[PET-OMat-S (machine-learned potential)] tetragonal Hf2CN (space group P4/mmm): cell volume V = 48.39 Å³, number of atoms in the cell = 4, volume per atom = 12.10 Å³